Q: What does DFT-PBEsol give for ferruccite (NaBF₄) in Cmcm, #63?
A: The unit cell volume is 291.8 Å³, the number of formula units Z is 4 and the volume per atom is 12.16 Å³.

Q: What does DFT-r2SCAN give for MoFeGa6 in P41212?
A: The unit cell volume (Z = 4) is 568.0 Å³.

Task: estimate the DFT-PBEsol result for cubic Ta in Im-3m, #229.
Answer: unit cell volume 35.33 Å³ and number of atoms in the cell 2

Task: estimate the DFT-r2SCAN result for trigonal Sr₆PdZn in P-31c, #163.
Answer: unit cell volume 730.1 Å³ and number of formula units Z 2

Task: estimate the Stillinger-Weber (force field) result for monoclinic Hg₆TeSSe₄ in Cm, #8.
Answer: unit cell volume 682.9 Å³ and number of atoms in the cell 24

Q: What does DFT-PBEsol give for tetragonal Ni₃Pd₃Sb₂ in I-4m2, #119?
A: The unit-cell volume (16 atoms) is 228.6 Å³.

Q: What does r²SCAN+rVV10 give for monoclinic Na₃AgSn₂S₆ in C2/m, #12?
A: The unit cell volume (24 atoms) is 492.5 Å³.

Q: What does DFT-PBEsol give for AlB2-type MoB₂?
A: The unit cell volume is 25.86 Å³ and the number of atoms in the cell is 3.

Q: What does r²SCAN+rVV10 give for monoclinic Tl₂Ba₃I₈ in C2/m, #12?
A: The unit-cell volume is 1319 Å³ and the number of formula units Z is 2.

Task: estimate the DFT-r2SCAN result for orthorhombic AgMnF₃ in Pnma, #62.
Answer: volume of the unit cell 267.2 Å³ and number of formula units Z 4

Task: estimate the SOGGA result for Ba2Mn4PbGe3 in Amm2.
Answer: unit cell volume (20 atoms) 416.8 Å³

Task: estimate the DFT (LDA) result for geikielite (MgTiO₃) in R-3, #148.
Answer: volume of the unit cell (hexagonal axes, Z = 6) 299.9 Å³

Q: What does DFT-r2SCAN give for 1:2 ordered perovskite Ba₃MgNb₂O₉?
A: The unit cell volume (15 atoms) is 205.8 Å³.

Q: What does MACE-MPA-0 (machine-learned potential) give for tetragonal Ca₂BiNbO₆ in I4/m, #87?
A: The cell volume V is 292.9 Å³ and the number of formula units Z is 2.

Q: What does PET-OMAD-S+D3(BJ) (machine-learned potential) give for monoclinic Te₅Se in C2, #5?
A: The cell volume is 338.4 Å³ and the number of formula units Z is 2.

Task: estimate the DFT-r2SCAN result for tetragonal SrSc₂In₃ in P4/mmm, #123.
Answer: unit-cell volume 153.6 Å³, number of formula units Z 1 and volume per atom 25.60 Å³

Task: estimate the mBEEF result for KAuCdS2 in P2/c.
Answer: conventional cell volume 269.9 Å³ and number of atoms in the cell 10

Q: What does r²SCAN+U give for orthorhombic VO₂F in Pmn2₁, #31?
A: The unit-cell volume is 193.0 Å³ and the number of formula units Z is 4.

Q: What does vdW-DF2 give for tetragonal Sc₅Ag₄Cd in P4/mmm, #123?
A: The unit-cell volume (10 atoms) is 219.0 Å³ and the volume per atom is 21.90 Å³.

Task: estimate the MACE-MPA-0+D3(BJ) (machine-learned potential) result for monoclinic LaNbO₄ in P2₁/c, #14.
Answer: unit cell volume (12 atoms) 170.3 Å³ and volume per atom 14.19 Å³

Q: What does DFT-r2SCAN give for Y2GeSiO7 in Cm?
A: The unit-cell volume is 298.7 Å³, the number of atoms in the cell is 22 and the volume per atom is 13.58 Å³.

Q: What does r²SCAN+rVV10 give for monoclinic TlCu₇O₄ in P2/m, #10?
A: The volume of the unit cell (12 atoms) is 170.7 Å³ and the volume per atom is 14.23 Å³.

Task: estimate the PBE+U result for hexagonal HoEu₂Co₈Al in P6₃/mmc, #194.
Answer: unit cell volume (Z = 2) 370.6 Å³

Task: estimate the DFT-r2SCAN result for orthorhombic ZrRhP in Pnma, #62.
Answer: unit cell volume 183.4 Å³ and number of formula units Z 4

Q: What does PET-OMAD-S (machine-learned potential) give for Pt2SiGe in Pmc21?
A: The cell volume V is 124.1 Å³ and the number of atoms in the cell is 8.

Q: What does vdW-DF-cx give for BN in P42/mnm?
A: The unit cell volume is 49.68 Å³, the number of formula units Z is 4 and the volume per atom is 6.210 Å³.

Task: estimate the MACE-MPA-0+D3(BJ) (machine-learned potential) result for tetragonal HfSnO₄ in I4₁/amd, #141.
Answer: volume of the unit cell 317.2 Å³ and number of atoms in the cell 24

Q: What does DFT-r2SCAN give for trigonal Na₂Ra₂BaHgAs₂S₂ in P-3m1, #164?
A: The volume of the unit cell (Z = 1) is 329.2 Å³.

Q: What does DFT (LDA) give for PdIn5 in P4/mmm?
A: The unit cell volume is 143.9 Å³ and the number of formula units Z is 1.

Q: What does DFT-r2SCAN give for tetragonal Pt₁₂Cu₃Al in P4/mmm, #123?
A: The unit cell volume (16 atoms) is 232.0 Å³.

Task: estimate the DFT-PBEsol result for hexagonal Au₂CuSn₃ in P6₃/mcm, #193.
Answer: volume of the conventional unit cell (12 atoms) 253.4 Å³

Task: estimate the SCAN result for tetragonal TaSi₂C₃ in I-4m2, #119.
Answer: unit-cell volume 139.4 Å³ and number of atoms in the cell 12